DFT results

* Cu6La2CaBa3O13 (Cm): DFT (r2SCAN) volume 14 Å³/atom
* Ag2BeSnSe4 (I-42m), Sr on Ag's site, in the growth that favours it most: r2SCAN+rVV10 with HSE06 band edges (remark: further charges may be stable) formation energy with Fermi level in mid gap 1.37 eV
* AuLa4Br5 (C2/m): r2SCAN+rVV10 nearest neighbours (La–Au) 2.94 Å, nearest neighbours (La–Br) 3.05 Å
* Zr2FeGe2 (P4/mbm): DFT (r2SCAN) states at the Fermi level per eV per atom of its element (Zr 4d) 0.35, states at the Fermi level per eV per atom of its element (Fe 3d) 0.66, states at the Fermi level per eV per atom of its element (Ge 4s) 0.005, states at the Fermi level per eV per atom of its element (Ge 4p) 0.078